NaBaClF₂ in P4mm, no. 99 | r2SCAN meta-GGA | in-plane (ab) hole effective mass: 2.8 m_e
LiMnVO₄ in Cmcm, no. 63 | r2SCAN+U | b-axis hole effective mass: 4.6 m_e | a-axis hole effective mass: 8.3 m_e | hole eff. mass (c direction): 11 m_e
Ag₂HfTe₃ in C2/m, no. 12 | r2SCAN+rVV10 | b-axis hole effective mass: 0.30 m_e | hole effective mass m_h* at 7° from [001]: 0.62 m_e | m_h* (7° from a*): 1.5 m_e
K6TeO6 in R-3 | r2SCAN meta-GGA | in-plane (ab) hole effective mass: 12 m_e | hole eff. mass (c direction): 24 m_e
RbKGeSe₂S in C2/m, no. 12 | r2SCAN+rVV10 | b-axis hole effective mass: 1.2 m_e | m_h* (12° from c*): 1.9 m_e | hole band mass in a direction inclined at 12° to [100]: 16 m_e
Ba₄RhAsBr₂ in P2/m, no. 10 | r2SCAN+rVV10 | b-axis hole effective mass: 1.3 m_e | hole band mass in a direction inclined at 19° to [100]: 4.8 m_e | m_h* (19° from c*): 9.1 m_e
CuZnPtO₄ in Imma, no. 74 | r2SCAN meta-GGA | hole eff. mass (c direction): 2.9 m_e | a-axis hole effective mass: 6.9 m_e | b-axis hole effective mass: 13 m_e
Mn3TiSb2(PO4)6 in P1 | r2SCAN+U | effective mass of holes at an angle of 2° to [011]: 1.2 m_e | effective mass of holes at an angle of 19° to [101]: 11 m_e | effective mass of holes at an angle of 17° to [110]: 24 m_e
TlGdSiSe₄ in P2₁, no. 4 | r2SCAN+rVV10 | m_h* along [101̄]: 0.40 m_e | b-axis hole effective mass: 2.4 m_e | effective mass of holes at an angle of 18° to [101]: 2.9 m_e
NaLiAg2Cl4 in Pmn21 | r2SCAN+rVV10 | a-axis hole effective mass: 0.41 m_e | hole eff. mass (c direction): 1.5 m_e | b-axis hole effective mass: 1.5 m_e
Rb₂TlNpF₈ in I4̄m2, no. 119 | r2SCAN meta-GGA | in-plane (ab) hole effective mass: 7.0 m_e
Fr₅KH₆ in C2/m, no. 12 | r2SCAN+rVV10 | hole band mass in a direction inclined at 6° to [100]: 0.67 m_e | m_h* (6° from c*): 0.77 m_e | b-axis hole effective mass: 0.83 m_e
NaMoO(P₂O₇) in P2₁2₁2₁, no. 19 | r2SCAN+U | a-axis hole effective mass: 2.2 m_e
Fr₃(B₁₂H₁₂)Br in R3̄m, no. 166 | r2SCAN meta-GGA | in-plane (ab) hole effective mass: 1.9 m_e | hole eff. mass (c direction): 2.1 m_e
ZnMnF₄ in Pnc2, no. 30 | r2SCAN+U | hole eff. mass (c direction): 11 m_e | a-axis hole effective mass: 13 m_e | b-axis hole effective mass: 21 m_e
AsSBr in P2₁/c, no. 14 | r2SCAN+rVV10 | effective mass of holes at an angle of 19° to [101]: 1.3 m_e | m_h* (22° from a*): 3.6 m_e | b-axis hole effective mass: 4.5 m_e
Na₃LiNiRuO₆ in C2, no. 5 | r2SCAN+U | b-axis hole effective mass: 6.3 m_e | hole band mass in a direction inclined at 3° to [100]: 7.1 m_e | m_h* (3° from c*): 21 m_e
NaLiCd2F6 in R3 | r2SCAN meta-GGA | in-plane (ab) hole effective mass: 4.4 m_e | hole eff. mass (c direction): 3.2 m_e
Na₃Sc₃UTe₈ in R3̄m, no. 166 | r2SCAN+rVV10 | in-plane (ab) hole effective mass: 0.56 m_e | hole eff. mass (c direction): 9.0 m_e
LiPaF₆ in R3̄, no. 148 | r2SCAN meta-GGA | in-plane (ab) hole effective mass: 3.3 m_e | hole eff. mass (c direction): 2.3 m_e
Ag2CdSiS4 in Pmn21 | r2SCAN meta-GGA | a-axis hole effective mass: 0.54 m_e | b-axis hole effective mass: 1.5 m_e | hole eff. mass (c direction): 2.5 m_e
K4BiH in Cmcm | r2SCAN+rVV10 | a-axis hole effective mass: 0.56 m_e | hole eff. mass (c direction): 9.4 m_e | b-axis hole effective mass: 12 m_e
MgGa2Se4 in R-3m | r2SCAN+rVV10 | in-plane (ab) hole effective mass: 1.5 m_e
CaV₂O₄ in P1, no. 1 | r2SCAN+U | hole effective mass at 9° from the b axis: 5.2 m_e | m_h* (9° from a*): 8.0 m_e